Computed values

Crystal; Symmetry; System; Method; Remark; Result
Ca4RhGa; C2/c; -; DFT (r2SCAN); -; volume 29 A^3/atom
RuPd3; Pm-3m; -; OFR2; -; formation energy per atom 0.2 eV per atom
Cr (111)/rhombohedral InSe (0001) junction, fit 2; -; -; r²SCAN+rVV10; -; "shortest interatomic distance across the interface 2.44 Å; interface dipole -1.58 eV"
ScIrFeB2; I-4m2; -; DFT (r2SCAN); -; bulk modulus B 223 GPa
MoRu4Ga3; I4/mmm; -; DFT (r2SCAN); -; volume 14 A^3/atom
EuB2H6; C2/m; -; DFT (r2SCAN); -; "nearest-neighbour B–H distance 1.22 Å; nearest-neighbour Eu–H distance 2.48 Å"
La2Ni2Al; P4/mbm; -; DFT (r2SCAN); -; "reflectance at 450 nm 58 %; reflectance at 550 nm 58 %; reflectance at 633 nm 58 %; reflectance at 650 nm 58 %"
(4-1-32)-oriented LiSbS2 surface; R-3; outermost layer half a layer of Li6Sb6S10, subsurface S; DFT (r2SCAN); -; "occupied surface-state energy referenced to the valence band top 0.65 eV; empty surface state depth below EC 0.60 eV; isotropic surface stress f (tensile positive) -0.1 N/m"
Hf25Zr6FeC32; Pm-3m; -; DFT (r2SCAN); -; bulk modulus B 238 GPa
In (110)/hexagonal CdS (11-20) junction; -; -; r²SCAN+rVV10; this method failed a lab check: work of separation; ideal work of separation (W_sep) 0.53 J/m^2
Sr2CoRh; R3m; -; DFT (PBEsol); -; magnetic moment per atom 0.0 μ_B/atom
Hf3CO2; Immm; (001) plane strained biaxially by +2%; hybrid DFT (HSE06); without LO-TO splitting; maximum zone-center phonon frequency (no LO-TO splitting) 702 1/cm
InNbF6; R-3m; -; DFT (r2SCAN); -; "conduction-band density-of-states effective mass 25 m₀; conduction-band effective DOS at 300 K 3.1e+21 cm⁻³; CB1–CB2 separation 0.00 eV; effective mass of holes 1.4 m₀; m*_DOS,h 1.3 m₀; effective density of states in the valence band at 300 K 3.7e+19 cm⁻³"
CoAu4Zn5; P4/mmm; -; DFT (r2SCAN); -; formation energy per atom -0.2 eV per atom
BaCaMn4As4; Pm; (001) plane strained biaxially by +2%; WC; -; magnetic moment per atom 0.0 μ_B/atom
K2NbRuO6; Fm-3m; neutral K vacancy defect, 30-atom supercell; r²SCAN+rVV10; -; near-Fermi-level density of states (DOS, window half-width ≈ 0.4 eV) 0.456 states/eV per atom
LiCa2YSe4; P2/m; -; DFT (r2SCAN); -; "energy above hull (E_hull) 30 meV/atom; cohesive energy (E_coh) 4.61 eV per atom; crystallographic density Dx 4.14 g cm⁻³"
VFe4Ni3; Immm; -; DFT (r2SCAN); -; "shear modulus μ 71.2 GPa; tensile modulus 189 GPa; Poisson's coefficient ν 0.33; crystallographic density Dx 8.09 g cm⁻³; bulk modulus of elasticity 183 GPa; universal anisotropy factor AU 3.7"
Ca3MoO6; R-3; at 600 kelvin; DFT (r2SCAN); -; "cubic anharmonic force as a percentage of the harmonic force at classical thermal displacements 23; 100 × τ_4ph⁻¹/τ_total⁻¹ for heat-carrying modes 7; wave-like tunneling share of κL in percent 20"
CuAl3P2Se2; P-4m2; -; DFT (r2SCAN); -; "B/G 2.06; speed of sound (longitudinal) 6.10 km s⁻¹; shear sound velocity 3.31 km s⁻¹; vm 3.69 km s⁻¹; θ_Debye 398 K; κ_min 0.93 W/m-K"
NbB on ZnO(10-10); -; -; r²SCAN with HSE06 band edges; this method failed its lab check; "φBn 0.03 eV; φBp 2.47 eV"
Ni3In; Pm-3m; -1.2% uniaxial strain along [001]; r²SCAN+rVV10; -; "near-Fermi-level density of states (DOS, window half-width ≈ 0.2 eV) 0.686 states/eV per atom; avg. Fermi velocity vF 2.953 10⁵ m/s; spin polarisation in the vicinity of the Fermi level -63.95 %; maximum site-projected spin moment 0.366 μB"
stannite CuZn2InS4; I-42m; -; DFT (r2SCAN); -; magnetic moment per atom 0.0 μ_B/atom
rhombohedral TbOF; -; -; hybrid DFT (HSE06); 4f levels left out; calculated direct gap Eg^dir 6.56 eV
lithium magnesium germanate; Pmn21; -; DFT (r2SCAN); -; "shear modulus μ 47 GPa; tensile modulus 120 GPa"
Rh3Zn2In2; C2/m; -; DFT (r2SCAN); -; "ε2^inter(3 eV) 9.8; ε2^inter(5 eV) 9.2"
LaPt2Cd2; I4/mmm; -; r²SCAN+SOC; doubtful: it includes the strain energy of another functional's geometry; formation energy per atom -0.8 eV per atom
Cu2ZnGeSe2S2; Fmm2; -; DFT (r2SCAN); -; "high-frequency relative permittivity 9.71; phonon contribution to the static permittivity 2.49; refractive index (RI) 3.12; birefringence magnitude 0.177; reflectivity below the band gap 0.264; electronic polarizability αe 28.5 Å³ per formula unit"
(101)-oriented Fe2MnGa surface; I4/mmm; outermost layer half a layer of Fe, subsurface Mn and, on the other side, outermost layer half a layer of Fe, subsurface Ga; DFT (r2SCAN); -; "γ_avg 2.01 J/m^2; average tensile surface stress (τ11 + τ22)/2 1.8 N/m"
CoFe2Te3; Imm2; -; DFT (r2SCAN); -; magnetic moment per atom 0.0 μ_B/atom
substitutional Bi on the Ge/Si site at the NiSi0.5Ge0.5(10-1)/Si0.5Ge0.5(111) interface; -; 0.94×10¹⁴/cm²; DFT (r2SCAN); "an idealized interface; this method failed its lab check"; "dopant energy at the interface relative to that in bulk Si0.5Ge0.5 -0.92 eV; dopant energy at the interface relative to that in bulk NiSi0.5Ge0.5 -0.98 eV; n-type SBH modulation by the interfacial dopant, relative to the undoped contact -0.02 eV"
HfTiNi6; P-6m2; -; DFT-LDA; doubtful: the average over energy may be far from the value at the Fermi level itself, and can even change the other way; near-Fermi-level density of states (DOS, window half-width ≈ 0.2 eV) 0.310 states/eV per atom